Formula	Space group	System	Functional	Remark	Result
tantalum oxide nitride	P2$_{1}$/c	wavelength: 193	HSE06 with independent particles, at long wavelengths	-	n(0) (HSE06, IPA) 2.45; long-wavelength birefringence in the independent-particle approximation with HSE06 bands 0.134
NaTlIn2I4	P2/m	-	r2SCAN+rVV10 shifted to the HSE06 gap	-	calculated absorption onset relative to the band gap 0.23 eV; E$_{onset}$ (direct absorption, α = 10/μm) 3.01 eV; α at 589 nm (direct transitions only) 0.90 per μm; ideal solar cell efficiency for a 0.5 μm thick absorber with direct absorption only 18.1 %
vertical Mo$_{0.5}$W$_{0.5}$Te$_{2}$/PtSSe heterostructure of monolayers	-	-	r2SCAN+rVV10	-	E$_{b}$ 15.80 meV/Å^2; interlayer distance d 3.69 Å; interface dipole energy -0.059 eV
As$_{7}$Lu$_{2}$SbSc$_{6}$	Imm2	-2% [010] uniaxial strain	SG4	-	cell volume per atom 21 Å³ per atom
Ba2P2O5	P4/mmm	-	PBEsol	-	ΔH$_{f}$ -1.9 eV atom⁻¹
Mg$_{3}$O$_{12}$Si$_{4}$	Cc	-	r2SCAN+rVV10	-	VB1–VB2 splitting 0.00 eV
B$_{2}$O$_{12}$Pb$_{6}$W	Cmcm	-	r2SCAN+rVV10 shifted to the HSE06 gap	-	E$_{onset}$ (direct absorption, α = 1/μm) 3.77 eV; calculated absorption onset relative to the band gap 0.57 eV; E$_{onset}$ (direct absorption, α = 10/μm) 4.44 eV; α at 589 nm (direct transitions only) 0.00 per μm; ideal solar cell efficiency for a 0.5 μm thick absorber with direct absorption only 0.4 %
Sr2PdAu2	C2/m	-	r2SCAN	-	Sr 4d PDOS at E$_{F}$ (states/eV/Sr atom) 0.35; Pd 4d PDOS at E$_{F}$ (states/eV/Pd atom) 0.16; Au 5d PDOS at E$_{F}$ (states/eV/Au atom) 0.048
caesium thiocyanate	Pnma	negative charge carriers (e⁻)	r2SCAN + SOC	-	S (300 K, doping 1e+18 cm⁻³) -624 μV/K; S (300 K, doping 1e+19 cm⁻³) -426 μV/K; S (300 K, doping 1e+20 cm⁻³) -232 μV/K; S (300 K, doping 1e+21 cm⁻³) -66 μV/K
F$_{11}$Fe$_{6}$O	Cm	-	r2SCAN+U shifted to the HSE06 gap	-	refractive index n (λ → ∞) 1.65; electronic contribution to the dielectric constant 2.73; n at 589 nm 1.78; optical anisotropy Δn in the long-wavelength limit 0.127; refractive-index anisotropy at 589 nm 0.345; E$_{onset}$ (direct absorption, α = 1/μm) 2.10 eV
CHfMgZr$_{2}$	P4/mmm	-	r2SCAN	-	intensity reflection coefficient at 450 nm 50 %; intensity reflection coefficient at 550 nm 46 %; intensity reflection coefficient at 633 nm 48 %; intensity reflection coefficient at 650 nm 50 %
GdMgGa	P-62m	-	r2SCAN	-	ΔH$_{f}$ -0.5 eV atom⁻¹
CuNbNiRu	Pmmm	-	optB88-vdW	-	cell volume per atom 14 Å³ per atom
Hg$_{2}$Nb$_{2}$O$_{7}$ pyrochlore	-	-	r2SCAN	-	avg. Bader vol. (Hg) 18.5 Å³; avg. Bader vol. (Nb) 8.7 Å³; avg. Bader vol. (O) 12.8 Å³
Al$_{5}$CrRu$_{6}$	Cmmm	-	r2SCAN	-	Cr-site V$_{zz}$ -0.29 ×10²¹ V/m²; asymmetry parameter of the electric field gradient at Cr 0.76; magnitude of the Cr quadrupole coupling constant 1.06 MHz; highest zero-field quadrupole resonance frequency of the Cr nuclei 0.580 MHz
Br$_{3}$InRb	Imm2	-	PBEsol	doubtful	hole effective mass (harmonic mean over directions) 1.486 m0
AgMg$_{3}$Zn$_{2}$	Cmmm	-	r2SCAN	-	interband contribution to ε$_{2}$ at 3 eV 5.7; interband contribution to ε$_{2}$ at 5 eV 1.6
BiInO3	Pcca	-	r2SCAN	-	In 5p orbital occupancy per atom 0.8; band center ε_5p − E$_{VBM}$ of occupied In states -3.25 eV; O 2p orbital occupancy per atom 5.0; band center ε_2p − E$_{VBM}$ of occupied O states -2.50 eV
Ga$_{5}$Ir$_{2}$	C2/c	(2 0 -1) facet	RPBE	-	adsorption energy of atomic hydrogen at the GGA-RPBE level -0.227 eV; *CO adsorption energy ΔE from RPBE -1.52 eV; RPBE adsorption energy of H relative to that of CO 1.29 eV
Al$_{4}$Ni$_{15}$Pt	P4/mmm	-	r2SCAN + SOC	-	MAE/V -3.06 MJ/m³; MCA energy -0.27 meV per magnetic atom; spin magnetisation 0.33 T
C$_{6}$H$_{2}$Cl$_{4}$InN$_{2}$S$_{4}$	Cmcm	-	r2SCAN+rVV10	-	CBM effective mass 3.10 m0
MgS$_{2}$Zn	Pmc2$_{1}$	-	r2SCAN	-	bulk modulus divided by modulus of rigidity 2.63; longitudinal sound velocity 5.83 km s⁻¹; transverse elastic wave velocity v$_{t}$ 2.93 km s⁻¹; average sound velocity 3.28 km s⁻¹; Debye characteristic temperature 353 K; minimum lattice thermal conductivity 0.85 W/m·K
NiSnP	P21/c	-	r2SCAN	-	Ni 3d orbital occupancy per atom 8.8; nickel 3d band centre (filled states only, Fermi level at zero) -2.76 eV; Sn 5s orbital occupancy per atom 1.5; tin 5s band centre (filled states only, Fermi level at zero) -7.10 eV; Sn 5p orbital occupancy per atom 2.4; tin 5p band centre (filled states only, Fermi level at zero) -3.76 eV
Co$_{6}$Hf$_{5}$Sc	Immm	-	r2SCAN	-	Drude plasma frequency 3.93 eV; Fermi velocity v$_{F}$ (rms) 5.07 ×10⁵ m/s; λ × ρ$_{0}$ 17.0 ×10⁻¹⁶ Ω m²; ħω_p,min 3.71 eV; largest principal value of ω$_{p}$ 4.17 eV; ρλ product along the best axis 15.4 ×10⁻¹⁶ Ω m²
HgMg$_{3}$O$_{4}$	Pmn2$_{1}$	-	r2SCAN	-	single-crystal elastic constant C11 170 GPa; single-crystal elastic constant C12 95.5 GPa; single-crystal elastic constant C13 88.0 GPa; single-crystal elastic constant C22 168 GPa; single-crystal elastic constant C23 87.4 GPa; single-crystal elastic constant C33 177 GPa
CaGaInLa	F-43m	-	r2SCAN	-	Re(ε) at 633 nm -2.1; imaginary part of the dielectric function at 633 nm 31
Au$_{2}$BiSb	R-3m	-	r2SCAN+rVV10	-	Au–Sb nearest-neighbor distance 2.82 Å; Au–Bi nearest-neighbor distance 2.94 Å
CY$_{4}$	P-3m1	-	r2SCAN	-	Y 4d PDOS at E$_{F}$ (states/eV/Y atom) 0.72; C 2p PDOS at E$_{F}$ (states/eV/C atom) 0.053
CoK$_{2}$O$_{10}$P$_{2}$W	P4$_{1}$2$_{1}$2	-	r2SCAN+U	-	single-crystal elastic constant C11 119 GPa; single-crystal elastic constant C12 53.5 GPa; single-crystal elastic constant C13 51.5 GPa; single-crystal elastic constant C33 145 GPa; single-crystal elastic constant C44 46.5 GPa; single-crystal elastic constant C66 47.4 GPa
B$_{4}$Ir$_{5}$Sr$_{2}$	Fmmm	(1 1 1) facet, a half layer of Ir termination above Sr	r2SCAN	-	work function Φ 3.2 eV
Ba$_{3}$In$_{2}$Pd$_{4}$	C2/m	-	r2SCAN	-	intensity reflection coefficient at 450 nm 43 %; intensity reflection coefficient at 550 nm 48 %; intensity reflection coefficient at 633 nm 51 %; intensity reflection coefficient at 650 nm 52 %
FeGaRh$_{4}$Zn$_{2}$	P4/mmm	-	r2SCAN	-	single-crystal elastic constant C11 347 GPa; single-crystal elastic constant C12 114 GPa; single-crystal elastic constant C13 163 GPa; single-crystal elastic constant C33 300 GPa; single-crystal elastic constant C44 114 GPa; single-crystal elastic constant C66 69.5 GPa